DFT results

| Crystal | Space group | Functional | Result |
|---|---|---|---|
| As₂CaLi₂Sr | P-3m1, no. 164 | DFT (r2SCAN) | cell volume per atom 22 Å^3/atom |
| Rb₂C₆O₄Br₂·2H₂O | P2₁/c, no. 14 | r2SCAN+rVV10 | average Bader volume per Rb atom 25.5 Å3; average Bader volume per H atom 1.8 Å3; average Bader volume per C atom 8.1 Å3; average Bader volume per O atom 17.1 Å3; average Bader volume per Br atom 32.3 Å3 |
| F₆Na₂RbSb | R3, no. 146 | DFT (r2SCAN) | me* 0.97 m₀ |
| double perovskite Cs₂F₆InK | - | DFT (r2SCAN) | G 18.0 GPa; Young's modulus E 46.6 GPa; Poisson's ratio ν 0.29; crystal density 4.47 g/cm³; incompressibility K 37.4 GPa; universal anisotropy index (5G_V/GR + KV/KR − 6) 0.87 |